First-principles data

Pd2Be (space group I4/mmm) by GGA-PBEsol => phonon-limited resistivity at 300 K along the best direction 3.03 μΩ cm, ratio of the highest to the lowest resistivity by direction 1.75, phonon-limited resistivity at 77 K by Ziman's formula 0.48 μΩ cm, rise of the phonon-limited resistivity with temperature at 300 K 0.39 % per K, Drude lifetime of the electrons at 300 K 28.1 fs, plasma energy in PBEsol 7.02 eV
NSc3Tl (space group Pm-3m) by GGA-PBEsol => phonon-limited resistivity at 300 K along the best direction 20.26 μΩ cm, ratio of the highest to the lowest resistivity by direction 1.00, resistivity at 300 K of a square wire 8 nm wide 39.7 μΩ cm
Ir2P2Rb (space group I4/mmm) by r²SCAN => phonon-limited resistivity at 300 K along the best direction 15.64 μΩ cm, ratio of the highest to the lowest resistivity by direction 10.72, phonon-limited resistivity at 77 K by Ziman's formula in r2SCAN 3.11 μΩ cm, rise of the phonon-limited resistivity with temperature at 300 K in r2SCAN 0.385 % per K, Drude lifetime of the electrons at 300 K in r2SCAN 18.2 fs, plasma energy in r2SCAN 3.47 eV
Ti2InC (space group P63/mmc) by GGA-PBEsol => phonon-limited resistivity at 300 K along the best direction 8.40 μΩ cm, ratio of the highest to the lowest resistivity by direction 4.61, phonon-limited resistivity at 77 K by Ziman's formula 1.01 μΩ cm, rise of the phonon-limited resistivity with temperature at 300 K 0.43 % per K, Drude lifetime of the electrons at 300 K 34.2 fs, plasma energy in PBEsol 3.55 eV
MoP4V3 (space group P-6m2) by GGA-PBEsol => phonon-limited resistivity at 300 K along the best direction 21.66 μΩ cm, ratio of the highest to the lowest resistivity by direction 1.20, phonon-limited resistivity at 77 K by Ziman's formula 1.68 μΩ cm, rise of the phonon-limited resistivity with temperature at 300 K 0.43 % per K, Drude lifetime of the electrons at 300 K 25.9 fs, plasma energy in PBEsol 2.79 eV
Au2Ga2HfZr (space group P-6m2) by r²SCAN => phonon-limited resistivity at 300 K along the best direction 44.43 μΩ cm
PdTe (palladium monotelluride) (space group R-3m) by GGA-PBEsol => phonon-limited resistivity at 300 K along the best direction 16.30 μΩ cm, ratio of the highest to the lowest resistivity by direction 1.87, phonon-limited resistivity at 77 K by Ziman's formula 4.25 μΩ cm, rise of the phonon-limited resistivity with temperature at 300 K 0.342 % per K, Drude lifetime of the electrons at 300 K 6.2 fs, plasma energy in PBEsol 6.39 eV
NiCuZn (space group P4mm) by GGA-PBEsol => phonon-limited resistivity at 300 K along the best direction 3.08 μΩ cm, ratio of the highest to the lowest resistivity by direction 1.57, phonon-limited resistivity at 77 K by Ziman's formula 0.60 μΩ cm, rise of the phonon-limited resistivity with temperature at 300 K 0.36 % per K, Drude lifetime of the electrons at 300 K 31.2 fs, plasma energy in PBEsol 6.22 eV